PET-OMat-S (machine-learned potential) gives HgSc2SeTe3 in P1 a cell volume V of 253.6 Å³, a number of formula units Z of 1 and a volume per atom of 36.23 Å³.